Simulation summary

HSE run on Rb2InBiI6 (space group Fm-3m, #225) finished: cell volume = 1993 Å³, number of formula units Z = 4
HSE run on SrLuF5 (space group Immm) finished: unit cell volume (14 atoms) = 273.0 Å³, volume per atom = 19.50 Å³
GGA-PBEsol run on cubic double perovskite MgSr2TeO6 (space group Fm-3m, #225) finished: unit cell volume = 495.5 Å³, number of formula units Z = 4
r²SCAN run on AgYS2 (space group I41md, #109) finished: cell volume (Z = 4) = 351.8 Å³
rigid-ion Morse (force field) run on Ca2ZnGe2O7 (space group P-421m) finished: unit cell volume (Z = 2) = 343.3 Å³, volume per atom = 14.31 Å³
r²SCAN run on Cu2GaAlSe4 (space group I-4) finished: unit cell volume = 347.4 Å³, number of formula units Z = 2
PET-OMat-S (machine-learned potential) run on In4Al2P3As3 (space group Cm, #8) finished: volume of the conventional unit cell = 620.1 Å³, number of atoms in the cell = 24
GGA-PBE run on rock-salt SnTe (space group Fm-3m) finished: unit cell volume (8 atoms) = 263.3 Å³